First-principles data

Ti3Co3SiGe2 (space group P-6)
functional: DFT (PBEsol)
net moment: 0.00 μB/formula unit

DyTl2In (space group P4/mmm)
functional: r2SCAN meta-GGA
remark: 4f moments left out
net moment: 0.00 μB/formula unit

galenobismutite (PbBi2S4)
functional: r2SCAN meta-GGA
net moment: 0.00 μB/formula unit

Sr-åkermanite (Sr2MgSi2O7) (space group P-421m)
functional: r2SCAN+rVV10
net moment: 0.00 μB/formula unit

Na3Li3MnBr8 (space group R-3m)
functional: r2SCAN+U+rVV10
net moment: 0.00 μB/formula unit

CoNiCu3 (space group Imm2)
functional: r2SCAN meta-GGA
remark: another spin order may be lower
net moment: 2.42 μB/formula unit

VSnO4 (space group Pmn2_1)
functional: DFT-LDA
remark: another spin order may be lower
net moment: 1.00 μB/formula unit

Ge2ON2 (space group C2/m)
functional: r2SCAN meta-GGA
net moment: 0.00 μB/formula unit

Ca2ThMn4Si4 (space group I4mm)
functional: r2SCAN meta-GGA
net moment: 0.00 μB/formula unit

Sc2W3O12 (space group Pbcn)
functional: HSE06 hybrid DFT
net moment: 0.00 μB/formula unit

V6NiGe (space group Pm-3)
functional: r2SCAN meta-GGA
net moment: 3.08 μB/formula unit

Ti2CoIn (space group F-43m)
functional: HSE06 hybrid DFT
remark: doubtful; another spin order may be lower
net moment: 2.03 μB/formula unit

Nowotny chimney-ladder Rh17Ge22
functional: r2SCAN meta-GGA
net moment: 0.00 μB/formula unit

Sr3Br5Cl (space group P4/nmm)
functional: r2SCAN+rVV10
net moment: 0.00 μB/formula unit

ZnMn2WO6 (space group R3)
functional: r2SCAN meta-GGA
net moment: 0.00 μB/formula unit

RhPd3ZnIn3 (space group P4/nmm)
functional: r2SCAN meta-GGA
net moment: 0.00 μB/formula unit